crystal  space group  method  remark  result
PbY2SnTa2O12  P2/c  DFT-r2SCAN  -  total spin moment per formula unit 0.00 μB
AcAt3  P63/m  r²SCAN+rVV10  -  magnetic moment 0.00 μB per formula unit
RbNa₂Zn₃As₃  P-62m, no. 189  DFT-r2SCAN  -  magnetic moment 0.00 μB/formula unit
Fe3Cr3O8  R-3m  r²SCAN+U  -  total magnetic moment per formula unit 4.00 μB
Li5Ni3Ti2O10  P-1  r²SCAN+U  the magnetic order is undecided  net magnetic moment 5.0 μB per formula unit
AgCr₄NiS₈  F-43m, no. 216  DFT-HSE06  doubtful; another spin order may be lower  magnetic moment per formula unit 9.08 μB
Ge₂S₃I₂  P-3, no. 147  r²SCAN+D4  -  magnetic moment 0.00 μB per formula unit
Gd2PtB10  Pbam  PBE+U  -  total spin moment 0.00 μB per formula unit
Hf₆Zr₃N  R-3m, no. 166  r²SCAN+rVV10  -  magnetic moment per formula unit 0.00 μB
Mn₅Mo  C2/m, no. 12  r²SCAN+rVV10  doubtful; another spin order may be lower  magnetic moment 15.37 μB per formula unit
Mg₂VSe₄F  C2/m, no. 12  r²SCAN+rVV10  the magnetic order is undecided  total magnetic moment 0.00 μB/formula unit
CeAmCl6  P-6  r²SCAN+U  -  total magnetic moment per formula unit 7.00 μB
gamma-Fe₂WO₆  -  r²SCAN+U  -  magnetic moment 0.00 μB per formula unit
Fe₃CoN  Pm-3m, no. 221  DFT-r2SCAN  -  total spin moment per formula unit 9.92 μB
Ca₅Pd₂  C2/c, no. 15  DFT-r2SCAN  -  net moment per formula unit 0.00 μB
Bi11Sc12AsO48  C2  r²SCANh  -  magnetic moment 0.00 μB per formula unit
NdTbGaAlO₆  P2₁, no. 4  DFT-HSE06  4f moments left out  total magnetic moment 0.00 μB per formula unit
PdCrIrO₆  P-31c, no. 163  DFT-r2SCAN  -  net magnetic moment 1.00 μB/formula unit
CsCl-type YbZn  -  DFT-r2SCAN  -  total spin moment 0.00 μB per formula unit
ZnVF₅  C2/c, no. 15  DFT-r2SCAN  other calculations of this phase find no net moment  total magnetic moment 2.00 μB/formula unit
HfZn₂Al  P4/mmm, no. 123  DFT-r2SCAN  -  magnetic moment per formula unit 0.00 μB
Hf₁₂Co₁₅Al₃₂  P4/mmm, no. 123  DFT-r2SCAN  -  magnetic moment 6.03 μB per formula unit
As₄Se₄ (tetraarsenic tetraselenide)  P2₁/c, no. 14  DFT-r2SCAN  -  net moment 0.00 μB/formula unit
PbGeO₃ (lead metagermanate)  R-3, no. 148  r²SCAN+rVV10  -  magnetic moment 0.00 μB per formula unit